Calculated properties

r2SCAN+rVV10 run on LaSbTe (P4/nmm) finished: unit cell volume (Z = 2) = 186.3 Å³